DFT results

Compound & Symmetry & System & Functional & Result \\
\hline
BaCu3O4 & Cmmm & (001) face, terminated by a half-occupied layer of Ba over Cu3O4 & r2SCAN meta-GGA & m_loc of the uppermost Cu sites 0.54 μB \\
Ti3Pd5 & P4/mmm & -1.2% uniaxial strain along [100] & PET-OMat-S (machine-learned potential) & volume per atom 15.7 Å^3/atom \\
Rb3InBi2 & Ibam & - & r2SCAN+rVV10 & E above hull 0.0 meV per atom; cohesive energy 2.19 eV atom⁻¹; ρ 4.88 g/cc; DFT+SOC formation energy -0.482 eV atom⁻¹ \\
TmNiGe & Pnma & - & r2SCAN meta-GGA & ε2 at 3 eV excluding the intraband (Drude) term 12; ε2 at 5 eV excluding the intraband (Drude) term 9.2 \\